According to r2SCAN+rVV10, YIn3Br6 (yttrium indium bromide) (P2_1/c, No. 14) has a mean Y Bader volume of 14.7 Å^3, a mean In Bader volume of 30.8 Å^3 and a mean Br Bader volume of 38.6 Å^3.

At the r2SCAN meta-GGA level, NaVTeO5 (P2_1/c, No. 14) shows a mean Na Bader volume of 8.9 Å^3, a mean V Bader volume of 7.6 Å^3, a mean Te Bader volume of 15.6 Å^3 and a mean O Bader volume of 15.7 Å^3.

At the r2SCAN meta-GGA level, intermetallic Nb2PtAu2 (Immm, No. 71) shows a mean Nb Bader volume of 13.7 Å^3, a mean Pt Bader volume of 19.6 Å^3 and a mean Au Bader volume of 18.7 Å^3.

At the r2SCAN meta-GGA level, intermetallic SrNi6In6 (Immm, No. 71) shows a mean Sr Bader volume of 16.6 Å^3, a mean Ni Bader volume of 14.5 Å^3 and a mean In Bader volume of 19.1 Å^3.

According to r2SCAN meta-GGA, ThV2Si2C (P4/mmm) has a mean Th Bader volume of 20.6 Å^3, a mean V Bader volume of 10.0 Å^3, a mean Si Bader volume of 19.2 Å^3 and a mean C Bader volume of 11.9 Å^3.

According to r2SCAN meta-GGA, Th3SnN3 (thorium tin nitride) (C2/m, No. 12) has a mean Th Bader volume of 21.7 Å^3, a mean Sn Bader volume of 39.9 Å^3 and a mean N Bader volume of 16.3 Å^3.

At the r2SCAN meta-GGA level, Pb2As2O7 (C2/m) shows a mean Pb Bader volume of 23.3 Å^3, a mean As Bader volume of 8.0 Å^3 and a mean O Bader volume of 17.0 Å^3.

At the r2SCAN meta-GGA level, Y2RhAs2 (yttrium rhodium arsenide) (P6_3/mmc, No. 194) shows a mean Y Bader volume of 15.6 Å^3, a mean Rh Bader volume of 21.2 Å^3 and a mean As Bader volume of 28.6 Å^3.

At the r2SCAN+rVV10 level, Tl3TeS3 (C2/m, No. 12) shows a mean Tl Bader volume of 32.3 Å^3, a mean Te Bader volume of 30.3 Å^3 and a mean S Bader volume of 26.6 Å^3.

According to r2SCAN meta-GGA, intermetallic Pd4AgZn15 (P4/mmm, No. 123) has a mean Pd Bader volume of 17.6 Å^3, a mean Ag Bader volume of 17.5 Å^3 and a mean Zn Bader volume of 12.9 Å^3.

At the r2SCAN meta-GGA level, BiPdTeO6 (P-31c, No. 163) shows a mean Bi Bader volume of 17.9 Å^3, a mean Pd Bader volume of 12.6 Å^3, a mean Te Bader volume of 8.7 Å^3 and a mean O Bader volume of 13.6 Å^3.

At the r2SCAN+rVV10 level, C10H16N2O4 (P2_1/c, No. 14) shows a mean C Bader volume of 8.5 Å^3, a mean H Bader volume of 5.7 Å^3, a mean O Bader volume of 17.5 Å^3 and a mean N Bader volume of 14.5 Å^3.